Calculated properties

With EAM (force field), we obtain for Mo (space group Im-3m) a unit cell volume (2 atoms) of 31.26 Å³.

Calculations on KOs₂S₆ (space group Fd3̄m, cubic) with PET-OMat-S (machine-learned potential) yield a unit cell volume (Z = 8) of 1777 Å³ and a volume per atom of 24.68 Å³.

Calculations on WSiGe (space group Pmmn, orthorhombic) with PET-OMat-S (machine-learned potential) yield a unit cell volume (Z = 4) of 174.6 Å³.

With r²SCAN, we obtain for BaO₂H₂(O₂) (space group P1̄, triclinic) a unit cell volume (Z = 1) of 81.62 Å³.

With r2SCAN+rVV10, we obtain for tungsten ditelluride (space group Pmn2₁, orthorhombic) a unit cell volume (Z = 4) of 316.1 Å³ and a volume per atom of 26.34 Å³.

With GGA-PBEsol, we obtain for Ti₂MoRu (space group Fm3̄m, cubic) a unit cell volume (Z = 4) of 234.1 Å³.

With r²SCAN, we obtain for Hg₂Zn₂SeTe₃ (space group P3m1, trigonal) a unit cell volume of 244.7 Å³ and a number of formula units Z of 1.

Calculations on ZrTiNbN₃ (space group C2, monoclinic) with r²SCAN yield a unit cell volume of 129.8 Å³ and a number of atoms in the cell of 12.